DFT results

1. Ga2Tl2Se3Te (R3m), biaxial ε∥ = +0.8%, (0001) plane: PBE0+SOC calculated Eg (direct) 0.865 eV
2. cubic NbBaO3, double counting: following, bands: pbesol, kelvin: 600: PBEsol+DMFT at 600 K with no U on the anions magnetic-ion contribution to the states at the poorer edge of the DMFT gap (0 if there is no gap or a wide band sets it) 0.00 %
3. BaIr2Al5 intermetallic (Immm): r2SCAN unscreened Drude plasma energy 4.24 eV, minimum unscreened ħω_p over polarizations 2.99 eV, position of the lowest plasmon resonance 13.15 eV, plasmonic quality factor −ε1/ε2 at 633 nm 0.31, solar absorptivity of the opaque material 46 %, T_lum (film thickness 10 nm) 44 %
4. LiGeBO4 (I-4), F_O: r2SCAN with HSE06 band edges (remark: further charges may be stable) full width at half maximum of the emission band at room temperature for hole capture at charge -1 0.83 eV